DFT results

hexagonal TiCuAl in P-6m2, no. 187 was studied in EAM (force field) (remark: doubtful: it relaxed to a cell whose proportions differ from the given one's by over 8%), where its unit cell volume equals 46.91 Å³, its number of formula units Z equals 1 and its volume per atom equals 15.64 Å³.

tetragonal Cd<sub>3</sub>STe<sub>2</sub> in I-4m2, no. 119 was studied in PBE, where its unit cell volume equals 391.0 Å³, its number of formula units Z equals 2 and its volume per atom equals 32.58 Å³.

half-Heusler ErPdBi was studied in B3LYP, where its unit cell volume (Z = 4) equals 305.5 Å³.

rhombohedral K<sub>2</sub>Cu<sub>3</sub>S<sub>2</sub>I in R-3m, no. 166 was studied in r²SCAN+rVV10, where its unit cell volume (hexagonal axes, Z = 3) equals 663.6 Å³.

WC-type WN was studied in rMS-RPBEl, where its unit cell volume equals 20.47 Å³ and its number of formula units Z equals 1.

Within r²SCAN+rVV10, monoclinic Ti<sub>2</sub>Te<sub>3</sub>S in Pm, no. 6 is found to have a unit cell volume of 154.7 Å³ and a number of formula units Z of 1.

orthorhombic Ca<sub>3</sub>Ir<sub>6</sub>P<sub>5</sub> in Pmmn, no. 59 was studied in r2SCAN, where its unit cell volume (Z = 2) equals 460.6 Å³.

rhombohedral SrHg<sub>2</sub>As<sub>2</sub> in R-3m, no. 166 was studied in r2SCAN, where its unit cell volume (hexagonal axes, Z = 3) equals 426.9 Å³.

KMgFeH7 in Cmme was studied in PBE, where its unit cell volume (40 atoms) equals 396.8 Å³.

Within BEEF-vdW, Ba4N2BrI in R-3m is found to have a unit cell volume (hexagonal axes) of 757.7 Å³ and a number of formula units Z of 3.

Within r²SCAN+rVV10, orthorhombic Ba<sub>3</sub>H<sub>5</sub>I in Cmcm, no. 63 is found to have a unit cell volume of 772.9 Å³ and a number of formula units Z of 4.

Within r2SCAN, trigonal Sc<sub>2</sub>Hf<sub>5</sub>NbN<sub>8</sub> in P-3m1, no. 164 is found to have a unit cell volume of 364.8 Å³, a number of atoms in the cell of 32 and a volume per atom of 11.40 Å³.

Within PBEsol, pyrite-type CdS<sub>2</sub> in Pa-3, no. 205 is found to have a unit cell volume (12 atoms) of 245.0 Å³.

Within HSE06, tetragonal NdDyBiO<sub>4</sub>Cl in P4mm, no. 99 is found to have a unit cell volume of 139.8 Å³, a number of formula units Z of 1 and a volume per atom of 17.47 Å³.

Within r2SCAN, monoclinic RuAlC in P2<sub>1</sub>/m, no. 11 is found to have a unit cell volume (Z = 4) of 146.4 Å³ and a volume per atom of 12.20 Å³.

Within vdW-DF-cx, rhombohedral RaPbBr<sub>4</sub> in R-3m, no. 166 is found to have a unit cell volume (hexagonal axes, 18 atoms) of 645.1 Å³ and a volume per atom of 35.84 Å³.

Within r2SCAN, trigonal LaHfPO<sub>6</sub> in P312, no. 149 is found to have a unit cell volume of 113.4 Å³ and a number of formula units Z of 1.

tetragonal Rb<sub>3</sub>K<sub>3</sub>Ag<sub>2</sub>O<sub>2</sub> in P4mm, no. 99 was studied in PBE+D4, where its unit cell volume equals 332.7 Å³ and its number of atoms in the cell equals 10.

C15 UOs<sub>2</sub> was studied in PET-OMat-S (machine-learned potential), where its unit cell volume (Z = 8) equals 428.9 Å³ and its volume per atom equals 17.87 Å³.

tetragonal InPO<sub>3</sub> in P-42<sub>1</sub>c, no. 114 was studied in r²SCAN+rVV10, where its unit cell volume equals 625.6 Å³ and its number of atoms in the cell equals 40.

orthorhombic ScBa<sub>2</sub>TaO<sub>6</sub> in Pmm2, no. 25 was studied in MACE-MPA-0 (machine-learned potential), where its unit cell volume equals 145.4 Å³ and its number of formula units Z equals 1.

Within PBEsol, orthorhombic Ru<sub>2</sub>V<sub>2</sub>CN<sub>3</sub> in Cmmm, no. 65 is found to have a unit cell volume of 146.2 Å³ and a number of formula units Z of 2.

Within vdW-DF-cx, tetragonal NbIr in P4/mmm, no. 123 is found to have a unit cell volume (2 atoms) of 31.33 Å³.

Within r2SCAN, tetragonal Zn<sub>3</sub>BeSe<sub>4</sub> in I-42m, no. 121 is found to have a unit cell volume of 339.4 Å³ and a number of atoms in the cell of 16.